DFT results

At the r²SCAN level, Fe2CoGe (P4/mmm) (+0.5% biaxial strain in the (100) plane) shows a mean atomic volume of 12 Å3/atom.